Within PET-OMat-S (machine-learned potential), Fe2CoPtNi2 (P4mm, #99) (-2.4% (110) biaxial strain) is found to have a lowest optical phonon frequency at Γ (imaginary shown as negative) of 77.42 1/cm.